Q: What does r2SCAN meta-GGA give for orthorhombic CuPtSc (Cmcm, no. 63)?
A: The E_above_hull is 66 meV atom⁻¹, the cohesive energy E_c is 5.35 eV atom⁻¹, the total density of states (TDOS) at E_F is 0.43 per eV per atom, the bare electronic specific heat coefficient γ is 3.03 mJ/(mol K²), the mass per unit volume is 10.85 g/cc and the heat of formation with spin-orbit effects included is -0.800 eV atom⁻¹.

Q: What does r2SCAN meta-GGA give for tetragonal AuNbZr2 (P4/mmm, no. 123)?
A: The E_above_hull is 40 meV atom⁻¹, the cohesive energy E_c is 5.61 eV atom⁻¹, the total density of states (TDOS) at E_F is 0.94 per eV per atom, the bare electronic specific heat coefficient γ is 8.88 mJ/(mol K²), the mass per unit volume is 9.82 g/cc and the heat of formation with spin-orbit effects included is -0.317 eV atom⁻¹.

Q: What does r2SCAN meta-GGA give for hexagonal Ga2Rh3Mg (P6/mmm, no. 191)?
A: The E_above_hull is 387 meV atom⁻¹, the cohesive energy E_c is 4.34 eV atom⁻¹, the total density of states (TDOS) at E_F is 0.58 per eV per atom, the bare electronic specific heat coefficient γ is 8.16 mJ/(mol K²) and the mass per unit volume is 7.94 g/cc.

Task: estimate the r²SCAN+rVV10 result for tetragonal Bi2Ag6Ba (P4/mmm, no. 123).
Answer: E_above_hull 66 meV atom⁻¹, cohesive energy E_c 3.13 eV atom⁻¹, total density of states (TDOS) at E_F 0.32 per eV per atom, bare electronic specific heat coefficient γ 6.66 mJ/(mol K²), mass per unit volume 9.24 g/cc and heat of formation with spin-orbit effects included -0.200 eV atom⁻¹

Task: estimate the r2SCAN meta-GGA result for orthorhombic Mg2La2Ca (Cmcm, no. 63).
Answer: E_above_hull 35 meV atom⁻¹, cohesive energy E_c 2.74 eV atom⁻¹, total density of states (TDOS) at E_F 1.00 per eV per atom, bare electronic specific heat coefficient γ 11.80 mJ/(mol K²) and mass per unit volume 3.70 g/cc

Task: estimate the r2SCAN meta-GGA result for orthorhombic Al3TaTi2 (Cmmm, no. 65).
Answer: E_above_hull 19 meV atom⁻¹, cohesive energy E_c 5.08 eV atom⁻¹, total density of states (TDOS) at E_F 0.59 per eV per atom, bare electronic specific heat coefficient γ 8.34 mJ/(mol K²), mass per unit volume 6.13 g/cc and heat of formation with spin-orbit effects included -0.395 eV atom⁻¹

Q: What does r2SCAN meta-GGA give for La2Au3Zn (Fmmm)?
A: The E_above_hull is 0.0 meV atom⁻¹, the cohesive energy E_c is 4.09 eV atom⁻¹, the total density of states (TDOS) at E_F is 0.67 per eV per atom, the bare electronic specific heat coefficient γ is 9.42 mJ/(mol K²), the mass per unit volume is 10.85 g/cc and the heat of formation with spin-orbit effects included is -0.846 eV atom⁻¹.

Task: estimate the r2SCAN meta-GGA result for Y3Pd8Ag (R3m).
Answer: E_above_hull 126 meV atom⁻¹, cohesive energy E_c 4.72 eV atom⁻¹, total density of states (TDOS) at E_F 0.49 per eV per atom, bare electronic specific heat coefficient γ 13.9 mJ/(mol K²) and mass per unit volume 9.34 g/cc

Task: estimate the r2SCAN meta-GGA result for type-I clathrate K4Si23.
Answer: E_above_hull 11 meV atom⁻¹, cohesive energy E_c 4.13 eV atom⁻¹, total density of states (TDOS) at E_F 0.37 per eV per atom, bare electronic specific heat coefficient γ 23.5 mJ/(mol K²) and mass per unit volume 2.44 g/cc
In experiments on it, the density is 2.439 g/cm³ (single crystal, X-ray).

Q: What does r²SCAN+rVV10 give for rhombohedral Ce3LiNa4Se8 (R-3m, no. 166)?
A: The E_above_hull is 23 meV atom⁻¹, the cohesive energy E_c is 4.26 eV atom⁻¹, the total density of states (TDOS) at E_F is 0.89 per eV per atom, the bare electronic specific heat coefficient γ is 33.8 mJ/(mol K²) and the mass per unit volume is 4.65 g/cc.

Task: estimate the r2SCAN meta-GGA result for Ba6CuAg3 (P21/m).
Answer: E_above_hull 56 meV atom⁻¹, cohesive energy E_c 2.58 eV atom⁻¹, total density of states (TDOS) at E_F 0.67 per eV per atom, bare electronic specific heat coefficient γ 15.8 mJ/(mol K²) and mass per unit volume 4.72 g/cc

Task: estimate the r2SCAN meta-GGA result for Y2Zn2Ga (C2/m).
Answer: E_above_hull 53 meV atom⁻¹, cohesive energy E_c 3.33 eV atom⁻¹, total density of states (TDOS) at E_F 0.69 per eV per atom, bare electronic specific heat coefficient γ 8.10 mJ/(mol K²) and mass per unit volume 5.89 g/cc

Task: estimate the r2SCAN meta-GGA result for CrZn2Al8 (C2/m).
Answer: E_above_hull 56 meV atom⁻¹, cohesive energy E_c 3.21 eV atom⁻¹, total density of states (TDOS) at E_F 0.35 per eV per atom, bare electronic specific heat coefficient γ 9.0 mJ/(mol K²) and mass per unit volume 3.92 g/cc

Task: estimate the r2SCAN meta-GGA result for monoclinic Ta2Sc2C3 (C2/m, no. 12).
Answer: E_above_hull 42 meV atom⁻¹, cohesive energy E_c 7.42 eV atom⁻¹, total density of states (TDOS) at E_F 0.39 per eV per atom, bare electronic specific heat coefficient γ 6.37 mJ/(mol K²), mass per unit volume 8.55 g/cc and heat of formation with spin-orbit effects included -0.730 eV atom⁻¹

Q: What does r2SCAN meta-GGA give for monoclinic Zn3IrZr6 (P2_1/m, no. 11)?
A: The E_above_hull is 89 meV atom⁻¹, the cohesive energy E_c is 4.90 eV atom⁻¹, the total density of states (TDOS) at E_F is 0.73 per eV per atom, the bare electronic specific heat coefficient γ is 17.2 mJ/(mol K²), the mass per unit volume is 8.11 g/cc and the heat of formation with spin-orbit effects included is -0.333 eV atom⁻¹.

Q: What does r2SCAN meta-GGA give for tetragonal Cu2LuLa3O8 (P4mm, no. 99)?
A: The E_above_hull is 35 meV atom⁻¹, the cohesive energy E_c is 6.20 eV atom⁻¹, the total density of states (TDOS) at E_F is 0.02 per eV per atom, the bare electronic specific heat coefficient γ is 0.8 mJ/(mol K²) and the mass per unit volume is 7.35 g/cc.

Q: What does r2SCAN meta-GGA give for cubic PtNiScY (F-43m, no. 216)?
A: The E_above_hull is 103 meV atom⁻¹, the cohesive energy E_c is 5.43 eV atom⁻¹, the total density of states (TDOS) at E_F is 0.61 per eV per atom, the bare electronic specific heat coefficient γ is 5.80 mJ/(mol K²), the mass per unit volume is 8.69 g/cc and the heat of formation with spin-orbit effects included is -0.803 eV atom⁻¹.

Q: What does r2SCAN meta-GGA give for monoclinic K8B3O8 (C2/m, no. 12)?
A: The E_above_hull is 83 meV atom⁻¹, the cohesive energy E_c is 4.52 eV atom⁻¹, the total density of states (TDOS) at E_F is 0.07 per eV per atom, the bare electronic specific heat coefficient γ is 3.0 mJ/(mol K²) and the mass per unit volume is 2.18 g/cc.

Q: What does r2SCAN meta-GGA give for tetragonal Pd4SrSb2 (P4_2/mnm, no. 136)?
A: The E_above_hull is 31 meV atom⁻¹, the cohesive energy E_c is 4.00 eV atom⁻¹, the total density of states (TDOS) at E_F is 0.46 per eV per atom, the bare electronic specific heat coefficient γ is 7.63 mJ/(mol K²), the mass per unit volume is 8.91 g/cc and the heat of formation with spin-orbit effects included is -0.664 eV atom⁻¹.

Q: What does r2SCAN meta-GGA give for BaRhPdSb2 (P4/nmm)?
A: The E_above_hull is 1 meV atom⁻¹, the cohesive energy E_c is 4.18 eV atom⁻¹, the total density of states (TDOS) at E_F is 0.52 per eV per atom, the bare electronic specific heat coefficient γ is 6.10 mJ/(mol K²), the mass per unit volume is 8.24 g/cc and the heat of formation with spin-orbit effects included is -0.838 eV atom⁻¹.

Q: What does r2SCAN meta-GGA give for tetragonal IrNi2Fe (P4/mmm, no. 123)?
A: The E_above_hull is 9 meV atom⁻¹, the cohesive energy E_c is 5.39 eV atom⁻¹, the total density of states (TDOS) at E_F is 0.53 per eV per atom, the bare electronic specific heat coefficient γ is 5.04 mJ/(mol K²), the mass per unit volume is 12.65 g/cc and the heat of formation with spin-orbit effects included is -0.115 eV atom⁻¹.

Task: estimate the r2SCAN meta-GGA result for tetragonal AlPd5Te (P4/mmm, no. 123).
Answer: E_above_hull 13 meV atom⁻¹, cohesive energy E_c 4.27 eV atom⁻¹, total density of states (TDOS) at E_F 0.46 per eV per atom, bare electronic specific heat coefficient γ 7.63 mJ/(mol K²), mass per unit volume 9.75 g/cc and heat of formation with spin-orbit effects included -0.500 eV atom⁻¹

Task: estimate the r2SCAN meta-GGA result for trigonal V3HfC2As2 (P3m1, no. 156).
Answer: E_above_hull 53 meV atom⁻¹, cohesive energy E_c 5.88 eV atom⁻¹, total density of states (TDOS) at E_F 0.31 per eV per atom, bare electronic specific heat coefficient γ 5.76 mJ/(mol K²), mass per unit volume 8.24 g/cc and heat of formation with spin-orbit effects included -0.709 eV atom⁻¹

Q: What does r2SCAN meta-GGA give for orthorhombic ScNiLa2S5 (Cmc2_1, no. 36)?
A: The E_above_hull is 41 meV atom⁻¹, the cohesive energy E_c is 5.53 eV atom⁻¹, the total density of states (TDOS) at E_F is 0.12 per eV per atom, the bare electronic specific heat coefficient γ is 2.52 mJ/(mol K²) and the mass per unit volume is 4.78 g/cc.

Task: estimate the r2SCAN meta-GGA result for orthorhombic FePuGeH2 (Cmcm, no. 63).
Answer: E_above_hull 44 meV atom⁻¹, cohesive energy E_c 3.72 eV atom⁻¹, total density of states (TDOS) at E_F 0.48 per eV per atom, bare electronic specific heat coefficient γ 5.60 mJ/(mol K²), mass per unit volume 10.31 g/cc and heat of formation with spin-orbit effects included -0.423 eV atom⁻¹

Q: What does r2SCAN meta-GGA give for tetragonal CoTa4Ge (P4/mcc, no. 124)?
A: The E_above_hull is 32 meV atom⁻¹, the cohesive energy E_c is 7.04 eV atom⁻¹, the total density of states (TDOS) at E_F is 0.59 per eV per atom, the bare electronic specific heat coefficient γ is 8.34 mJ/(mol K²), the mass per unit volume is 14.66 g/cc and the heat of formation with spin-orbit effects included is -0.315 eV atom⁻¹.

Task: estimate the r2SCAN meta-GGA result for orthorhombic Zn3Zr (Pmmn, no. 59).
Answer: E_above_hull 19 meV atom⁻¹, cohesive energy E_c 2.83 eV atom⁻¹, total density of states (TDOS) at E_F 0.53 per eV per atom, bare electronic specific heat coefficient γ 5.00 mJ/(mol K²) and mass per unit volume 7.36 g/cc

Q: What does r2SCAN meta-GGA give for NbMnFeAl (F-43m)?
A: The E_above_hull is 41 meV atom⁻¹, the cohesive energy E_c is 4.68 eV atom⁻¹, the total density of states (TDOS) at E_F is 0.28 per eV per atom, the bare electronic specific heat coefficient γ is 2.68 mJ/(mol K²) and the mass per unit volume is 6.60 g/cc.

Task: estimate the r2SCAN meta-GGA result for monoclinic Rh4Hf3As4 (Pm, no. 6).
Answer: E_above_hull 88 meV atom⁻¹, cohesive energy E_c 5.65 eV atom⁻¹, total density of states (TDOS) at E_F 0.68 per eV per atom, bare electronic specific heat coefficient γ 17.6 mJ/(mol K²), mass per unit volume 10.92 g/cc and heat of formation with spin-orbit effects included -0.888 eV atom⁻¹

Q: What does r2SCAN meta-GGA give for orthorhombic InCa6Si2 (Immm, no. 71)?
A: The E_above_hull is 51 meV atom⁻¹, the cohesive energy E_c is 3.16 eV atom⁻¹, the total density of states (TDOS) at E_F is 0.48 per eV per atom, the bare electronic specific heat coefficient γ is 10.17 mJ/(mol K²) and the mass per unit volume is 2.55 g/cc.

Task: estimate the r²SCAN+rVV10 result for monoclinic GaAu2Br6 (C2/c, no. 15).
Answer: E_above_hull 93 meV atom⁻¹, cohesive energy E_c 2.56 eV atom⁻¹, total density of states (TDOS) at E_F 0.21 per eV per atom, bare electronic specific heat coefficient γ 4.59 mJ/(mol K²), mass per unit volume 4.86 g/cc and heat of formation with spin-orbit effects included -0.375 eV atom⁻¹

Q: What does r2SCAN meta-GGA give for Mg7Zr2 (P-31m)?
A: The E_above_hull is 73 meV atom⁻¹, the cohesive energy E_c is 2.53 eV atom⁻¹, the total density of states (TDOS) at E_F is 0.47 per eV per atom, the bare electronic specific heat coefficient γ is 9.90 mJ/(mol K²) and the mass per unit volume is 2.86 g/cc.